[measured] NaTbS2 (α-NaFeO2 type, R-3m, hexagonal axes, 12 atoms per cell, X-ray diffraction): volume of the unit cell = 273.8 Å³, or 22.82 Å³ per atom